Calculated properties

ScHfZnAl (space group No. 99) | r2SCAN meta-GGA (remark: metallic, and in good metals electrons carry most of the heat) | ratio of bulk to shear moduli (K/G) 2.25 | vl 4.74 km/s | sound velocity vT (shear mode) 2.50 km/s | average sound speed v_avg 2.80 km/s | Debye temperature TD 316 K | κ_min 0.78 W m-1 K-1
ZrVSe4 (space group No. 12) | r²SCAN+rVV10 (remark: metallic, and in good metals electrons carry most of the heat) | ratio of bulk to shear moduli (K/G) 1.73 | vl 3.37 km/s | sound velocity vT (shear mode) 1.93 km/s | average sound speed v_avg 2.14 km/s | Debye temperature TD 224 K | κ_min 0.50 W m-1 K-1
C22H30O4S2Si2 (space group No. 2) | r²SCAN+rVV10 | ratio of bulk to shear moduli (K/G) 2.32 | vl 3.74 km/s | sound velocity vT (shear mode) 1.96 km/s | average sound speed v_avg 2.19 km/s | Debye temperature TD 304 K | κ_min 0.93 W m-1 K-1
Ta2PtSe2S4 (space group No. 12) | r²SCAN+rVV10 (remark: metallic, and in good metals electrons carry most of the heat) | ratio of bulk to shear moduli (K/G) 1.81 | vl 3.23 km/s | sound velocity vT (shear mode) 1.82 km/s | average sound speed v_avg 2.03 km/s | Debye temperature TD 221 K | κ_min 0.51 W m-1 K-1
Pt3CuAl2 (space group P4/mmm) | r2SCAN meta-GGA (remark: metallic, and in good metals electrons carry most of the heat) | ratio of bulk to shear moduli (K/G) 2.87 | vl 4.65 km/s | sound velocity vT (shear mode) 2.27 km/s | average sound speed v_avg 2.55 km/s | Debye temperature TD 315 K | κ_min 0.88 W m-1 K-1
RhNbO4 (space group No. 65) | r2SCAN meta-GGA | ratio of bulk to shear moduli (K/G) 3.34 | vl 7.33 km/s | sound velocity vT (shear mode) 3.39 km/s | average sound speed v_avg 3.82 km/s | Debye temperature TD 509 K | κ_min 1.6 W m-1 K-1
TiRh5Al4 (space group P4/mmm) | r2SCAN meta-GGA (remark: metallic, and in good metals electrons carry most of the heat) | ratio of bulk to shear moduli (K/G) 2.06 | vl 6.53 km/s | sound velocity vT (shear mode) 3.54 km/s | average sound speed v_avg 3.95 km/s | Debye temperature TD 494 K | κ_min 1.3 W m-1 K-1
Sr2CuGa3Al4 (space group P-4m2) | r2SCAN meta-GGA (remark: metallic, and in good metals electrons carry most of the heat) | ratio of bulk to shear moduli (K/G) 2.03 | vl 4.86 km/s | sound velocity vT (shear mode) 2.65 km/s | average sound speed v_avg 2.96 km/s | Debye temperature TD 322 K | κ_min 0.75 W m-1 K-1
nine-layer rhombohedral barium ruthenate | r2SCAN meta-GGA | ratio of bulk to shear moduli (K/G) 2.23 | vl 5.16 km/s | sound velocity vT (shear mode) 2.74 km/s | average sound speed v_avg 3.06 km/s | Debye temperature TD 379 K | κ_min 1.0 W m-1 K-1
Pt2AgSn4 (space group R-3m) | r2SCAN meta-GGA (remark: metallic, and in good metals electrons carry most of the heat) | ratio of bulk to shear moduli (K/G) 3.18 | vl 3.56 km/s | sound velocity vT (shear mode) 1.67 km/s | average sound speed v_avg 1.88 km/s | Debye temperature TD 200 K | κ_min 0.49 W m-1 K-1
La3BiO (space group No. 221) | r²SCAN+rVV10 (remark: metallic, and in good metals electrons carry most of the heat) | ratio of bulk to shear moduli (K/G) 2.67 | vl 3.74 km/s | sound velocity vT (shear mode) 1.87 km/s | average sound speed v_avg 2.10 km/s | Debye temperature TD 212 K | κ_min 0.48 W m-1 K-1
Y2CuN (space group No. 63) | r2SCAN meta-GGA (remark: metallic, and in good metals electrons carry most of the heat) | ratio of bulk to shear moduli (K/G) 2.03 | vl 5.27 km/s | sound velocity vT (shear mode) 2.87 km/s | average sound speed v_avg 3.20 km/s | Debye temperature TD 364 K | κ_min 0.89 W m-1 K-1
ScRu2Sn (space group No. 123) | r2SCAN meta-GGA (remark: metallic, and in good metals electrons carry most of the heat) | ratio of bulk to shear moduli (K/G) 2.05 | vl 5.68 km/s | sound velocity vT (shear mode) 3.09 km/s | average sound speed v_avg 3.45 km/s | Debye temperature TD 406 K | κ_min 1.0 W m-1 K-1
thallium monosulfide (space group No. 166) | r²SCAN+rVV10 (remark: metallic, and in good metals electrons carry most of the heat) | ratio of bulk to shear moduli (K/G) 3.57 | vl 2.93 km/s | sound velocity vT (shear mode) 1.33 km/s | average sound speed v_avg 1.49 km/s | Debye temperature TD 153 K | κ_min 0.37 W m-1 K-1
Sc2VRu3 (space group No. 65) | r2SCAN meta-GGA (remark: metallic, and in good metals electrons carry most of the heat) | ratio of bulk to shear moduli (K/G) 2.11 | vl 6.11 km/s | sound velocity vT (shear mode) 3.29 km/s | average sound speed v_avg 3.68 km/s | Debye temperature TD 441 K | κ_min 1.1 W m-1 K-1
UReB3 (space group No. 194) | r2SCAN meta-GGA (remark: metallic, and in good metals electrons carry most of the heat) | ratio of bulk to shear moduli (K/G) 1.28 | vl 6.18 km/s | sound velocity vT (shear mode) 3.82 km/s | average sound speed v_avg 4.21 km/s | Debye temperature TD 558 K | κ_min 1.5 W m-1 K-1